{"formula": "Ag₂ZnSiSSe₃", "sg": "Cm, #8", "case": "Cm-type order, 50% pairs of dissimilar atoms", "xc": "PBEsol", "energy relative to the Cm order with 67% unlike pairs [meV/atom]": -18.22}